Simulation summary

Crystal & Symmetry & Functional & Modulus of rigidity (G) [GPa] & Modulus of elasticity [GPa] & Poisson's ratio & Crystal density [g/cc] & Incompressibility K [GPa] & Universal anisotropy factor A$_U$ \\
\hline
La$_2$O$_2$Te & I4/mmm & r2SCAN meta-GGA & 35.9 & 92.3 & 0.29 & 6.47 & 71.1 & 0.99 \\
Al$_5$Ru$_4$Ni & P4/mmm & r2SCAN meta-GGA & 113 & 288 & 0.27 & 7.64 & 210 & 0.17 \\